Computed values

Task: estimate the r2SCAN+rVV10 result for InAlTe2 (Cm).
Answer: lowest ω_opt(Γ) (< 0 if imaginary) 14.07 cm⁻¹

Q: What does DFT-PBEsol give for Cs2Na2Mg4As3P (I4mm) (at a pressure of 8 GPa)?
A: The lowest ω_opt(Γ) (< 0 if imaginary) is 60.65 cm⁻¹.

Q: What does DFT (LDA) give for Na2LiPSe4 (I-4)?
A: The lowest ω_opt(Γ) (< 0 if imaginary) is -25.69 cm⁻¹.

Q: What does DFT-PBEsol give for Ti2NbPd (Fm-3m)?
A: The lowest ω_opt(Γ) (< 0 if imaginary) is 184.8 cm⁻¹ and the conduction-electron mean free path at 300 K is 3.002 nm.

Task: estimate the DFT-r2SCAN result for cinnabar-type CdTe (P3121) (-0.5% uniaxial strain along [1-100]).
Answer: lowest ω_opt(Γ) (< 0 if imaginary) 16.55 cm⁻¹

Q: What does PET-OMat-S+D3(BJ) (machine-learned potential) give for HgZn2S3 (R3m)?
A: The lowest ω_opt(Γ) (< 0 if imaginary) is 35.03 cm⁻¹, the directionally averaged lattice thermal conductivity κL at 300 K is 2.330 W/(m K), the in-plane (⊥ c) lattice thermal conductivity at 300 K is 2.897 W/(m K), the c-axis component of the lattice thermal conductivity tensor at 300 K is 1.195 W/(m K) and the isotopically pure lattice thermal conductivity κ_pure at 300 K, averaged over x, y and z is 2.401 W/(m K).

Task: estimate the DFT-r2SCAN result for KSiO2H (Cmcm).
Answer: lowest ω_opt(Γ) (< 0 if imaginary) 16.59 cm⁻¹, relative permittivity εr (electronic contribution, averaged over directions) 1.927 and n∞ (orientational average) 1.388

Task: estimate the vdW-DF2 result for D022 Pd3In (at a pressure of 5 GPa).
Answer: lowest ω_opt(Γ) (< 0 if imaginary) 117.6 cm⁻¹

Q: What does DFT-r2SCAN give for Cu2InGaTe4 (I-42m)?
A: The lowest ω_opt(Γ) (< 0 if imaginary) is 51.36 cm⁻¹.

Task: estimate the PET-OMat-S (machine-learned potential) result for AgTaNb2W4 (C2/m).
Answer: lowest ω_opt(Γ) (< 0 if imaginary) 78.31 cm⁻¹

Q: What does DFT-r2SCAN give for Cs2K2OIBr (I4mm)?
A: The lowest ω_opt(Γ) (< 0 if imaginary) is 32.38 cm⁻¹, the relative permittivity εr (electronic contribution, averaged over directions) is 2.779 and the n∞ (orientational average) is 1.667.

Task: estimate the BEEF-vdW result for Mg2Pd (I4/mmm) (with the lattice vectors of Ti2Pd).
Answer: lowest ω_opt(Γ) (< 0 if imaginary) 202.8 cm⁻¹

Q: What does DFT-HSE06 give for Y4Au3Li (P4/mmm) (+2.4% biaxial strain in the (001) plane)?
A: The lowest ω_opt(Γ) (< 0 if imaginary) is 34.50 cm⁻¹.

Q: What does DFT-PBEsol give for WRu2Cu (P4/mmm)?
A: The lowest ω_opt(Γ) (< 0 if imaginary) is 107.5 cm⁻¹.

Task: estimate the DFT-HSE06 result for Ti2HfVGe2 (P-4m2).
Answer: lowest ω_opt(Γ) (< 0 if imaginary) 105.5 cm⁻¹

Q: What does DFT-r2SCAN give for YNi2GeSb (I4mm)?
A: The lowest ω_opt(Γ) (< 0 if imaginary) is 34.78 cm⁻¹.

Task: estimate the DFT-PBEsol result for Hf3RuCd2 (P4/mmm).
Answer: lowest ω_opt(Γ) (< 0 if imaginary) 58.26 cm⁻¹

Q: What does DFT-PBEsol give for Sc2AlN3 (Immm) (uniaxially strained by -1% along [001])?
A: The lowest ω_opt(Γ) (< 0 if imaginary) is 99.29 cm⁻¹.

Q: What does SevenNet-0 (machine-learned potential) give for W7Ag (C2/m)?
A: The lowest ω_opt(Γ) (< 0 if imaginary) is 54.23 cm⁻¹.

Q: What does MEAM (force field) give for B19 VPt (uniaxially strained by -0.8% along [010])?
A: The lowest ω_opt(Γ) (< 0 if imaginary) is 89.74 cm⁻¹.

Task: estimate the SevenNet-0 (machine-learned potential) result for Cr2WCo5 (Cmmm).
Answer: lowest ω_opt(Γ) (< 0 if imaginary) 38.01 cm⁻¹

Q: What does PET-OMAD-S (machine-learned potential) give for BaMgAg (P-6m2)?
A: The lowest ω_opt(Γ) (< 0 if imaginary) is 65.03 cm⁻¹.

Task: estimate the AM05 result for PbNbO3 (Pm-3m).
Answer: lowest ω_opt(Γ) (< 0 if imaginary) 20.05 cm⁻¹

Q: What does DFT-PBEsol give for YK2BiSeS3 (Pm) (on the lattice of YTl2BiSeS3)?
A: The lowest ω_opt(Γ) (< 0 if imaginary) is 54.63 cm⁻¹, the relative permittivity εr (electronic contribution, averaged over directions) is 6.313 and the n∞ (orientational average) is 2.513.

Q: What does r2SCAN+D3(BJ) give for wolframite-type ScTaO4 (P2/c) (+1% uniaxial strain along [100])?
A: The lowest ω_opt(Γ) (< 0 if imaginary) is 116.4 cm⁻¹, the relative permittivity εr (electronic contribution, averaged over directions) is 4.667 and the n∞ (orientational average) is 2.160.

Task: estimate the PET-OMAD-S (machine-learned potential) result for Na2SnZrS4 (P2/m) (with the lattice vectors of Na2SnZrSe4).
Answer: lowest ω_opt(Γ) (< 0 if imaginary) 34.20 cm⁻¹

Q: What does DFT-PBEsol give for Nb4ZnGaC2 (P-6m2)?
A: The lowest ω_opt(Γ) (< 0 if imaginary) is 73.38 cm⁻¹, the phonon-limited basal-plane resistivity at 300 K is 26.82 μΩ-cm, the phonon-limited resistivity along the c axis at 300 K is 142.4 μΩ-cm, the λep is 0.395 and the conduction-electron mean free path at 300 K is 6.097 nm.

Q: What does PET-MAD-S 1.6+D3(BJ) (machine-learned potential) give for Sn3GeS4Se4 (P2/m)?
A: The lowest ω_opt(Γ) (< 0 if imaginary) is 40.24 cm⁻¹.

Task: estimate the DFT-HSE06 result for Ta6Nb (R-3).
Answer: lowest ω_opt(Γ) (< 0 if imaginary) 74.03 cm⁻¹

Q: What does r2SCAN+D3(BJ) give for TiPtS3Te (P3m1)?
A: The lowest ω_opt(Γ) (< 0 if imaginary) is 33.61 cm⁻¹.

Task: estimate the DFT-r2SCAN result for rhombohedral perovskite LaGaO3 (at a pressure of 5 GPa).
Answer: lowest ω_opt(Γ) (< 0 if imaginary) 35.23 cm⁻¹, directionally averaged lattice thermal conductivity κL at 300 K 4.051 W/(m K), in-plane (⊥ c) lattice thermal conductivity at 300 K 3.652 W/(m K), c-axis component of the lattice thermal conductivity tensor at 300 K 4.850 W/(m K) and isotopically pure lattice thermal conductivity κ_pure at 300 K, averaged over x, y and z 4.062 W/(m K)

Q: What does DFT-r2SCAN give for K2S2O5 (P21/m) (-0.75% biaxial strain in the (001) plane)?
A: The lowest ω_opt(Γ) (< 0 if imaginary) is 56.88 cm⁻¹.